DFT results

HSE06 predicts that a complex of C at the O position and Y at the Zr position (C_O–Y_Zr) in monoclinic ZrO₂ (No. 14) has a metastable charge-state transition level (−2/−1) referenced to the VBM of 3.44 eV, a metastable charge-state transition level (−2/−1) under the CBM of 1.77 eV, a metastable charge-state transition level (−3/−2) referenced to the VBM of 3.30 eV and a metastable charge-state transition level (−3/−2) under the CBM of 1.91 eV.